Computed values

| Formula | Space group | Method | Result |
|---|---|---|---|
| NdNi12B6 | Cmc21 | DFT-r2SCAN | energy above hull 0.0 meV/atom; states at Fermi level 0.45 per eV per atom; unenhanced Sommerfeld coefficient 20.1 mJ/(mol K²); density 7.94 g/cm³ |
| Fr2PdCl5 | P4/mmm | r²SCAN+rVV10 | isochoric heat capacity (50 K) 88.0 J/(mol K); isochoric heat capacity (100 K) 142.4 J/(mol K); isochoric heat capacity (200 K) 180.0 J/(mol K); isochoric heat capacity (298 K) 189.6 J/(mol K); isochoric heat capacity (600 K) 196.8 J/(mol K); isochoric heat capacity (1000 K) 198.4 J/(mol K) |
| Li2ZnGeO4 | Pmn21 | DFT-r2SCAN | isochoric heat capacity (50 K) 16.0 J/(mol K); isochoric heat capacity (100 K) 48.0 J/(mol K); isochoric heat capacity (200 K) 108.0 J/(mol K); isochoric heat capacity (298 K) 143.2 J/(mol K); isochoric heat capacity (600 K) 181.6 J/(mol K); isochoric heat capacity (1000 K) 192.8 J/(mol K) |
| V2Ni5Rh2 | P-1 | DFT-r2SCAN | energy above hull 103 meV/atom; cohesive energy 4.99 eV/atom; states at Fermi level 0.92 per eV per atom; unenhanced Sommerfeld coefficient 19.62 mJ/(mol K²); density 9.45 g/cm³ |